compound	symmetry	case	method	remark	ΔE vs. the undeformed cell [meV/atom]	mean biaxial stress (tension positive) [GPa]
trigonal ordered PtS1.5Te0.5	P3m1	+1.5% equibiaxial strain in (0001)	BEEF-vdW	doubtful: it relaxed to a cell whose proportions differ from the given one's by over 8%	4.210	1.961